## Ca4AuInN2 (No. 38)
r2SCAN results
shear modulus: 25.4 GPa
Young's modulus: 65.8 GPa
Poisson ratio: 0.30
density: 4.95 g/cm³
hydrostatic bulk modulus: 53.0 GPa
universal anisotropy index: 1.4

## CaFeMoO4 (No. 26)
r2SCAN+U results
shear modulus: 85 GPa
Young's modulus: 220 GPa

## Tl5SrTiVS8 (No. 3)
r2SCAN+rVV10 results
shear modulus: 8 GPa
Young's modulus: 21 GPa

## YAg7F12 (No. 2)
r2SCAN results
shear modulus: 9.2 GPa
Young's modulus: 24.8 GPa
Poisson ratio: 0.35
density: 5.78 g/cm³
hydrostatic bulk modulus: 22.3 GPa
universal anisotropy index: 5.0

## gold(I) fluoride (No. 11)
r2SCAN+rVV10 results
shear modulus: 21.7 GPa
Young's modulus: 57.0 GPa
Poisson ratio: 0.32
density: 12.3 g/cm³
hydrostatic bulk modulus: 29.9 GPa
universal anisotropy index: 9.7

## MgPd4Sb (No. 65)
r2SCAN results
shear modulus: 25.8 GPa
Young's modulus: 73.0 GPa
Poisson ratio: 0.41
density: 9.84 g/cm³
hydrostatic bulk modulus: 140 GPa
universal anisotropy index: 25

## pre-perovskite PbTiO3 (I4/m)
r2SCAN results
shear modulus: 42 GPa
Young's modulus: 104 GPa
measured: PbTiO3 (P4mm): Young's modulus = 81 GPa (298 K)

## Sr2CuInO3S (P4/nmm)
r2SCAN results
shear modulus: 39.0 GPa
Young's modulus: 103 GPa
Poisson ratio: 0.32
density: 5.55 g/cm³
hydrostatic bulk modulus: 91.3 GPa
universal anisotropy index: 0.46

## Ta4Tc (No. 87)
r2SCAN results
shear modulus: 85 GPa
Young's modulus: 227 GPa

## CsPd2F5 (No. 74)
r2SCAN results
shear modulus: 13 GPa
Young's modulus: 35 GPa

## clinoenstatite-type magnesium metagermanate
r2SCAN results
shear modulus: 74 GPa
Young's modulus: 186 GPa

## Li2Cd3Te4 (No. 215)
r2SCAN+rVV10 results
shear modulus: 13 GPa
Young's modulus: 35 GPa

## Sr3Ag2Al9 (No. 71)
r2SCAN results
shear modulus: 47.3 GPa
Young's modulus: 112 GPa
Poisson ratio: 0.19
density: 3.96 g/cm³
hydrostatic bulk modulus: 59.5 GPa
universal anisotropy index: 0.27

## Cu2Ta2Nb2O11 (No. 15)
r2SCAN+U results
shear modulus: 69 GPa
Young's modulus: 183 GPa

## Mg2FeAsO6 (No. 146)
r2SCAN+U results
shear modulus: 101 GPa
Young's modulus: 257 GPa
Poisson ratio: 0.27
density: 4.67 g/cm³
hydrostatic bulk modulus: 186 GPa
universal anisotropy index: 0.15

## BaYS2F (P4/mmm)
r2SCAN+rVV10 results
shear modulus: 39.3 GPa
Young's modulus: 99.1 GPa
Poisson ratio: 0.26
density: 4.18 g/cm³
hydrostatic bulk modulus: 69.2 GPa
universal anisotropy index: 1.1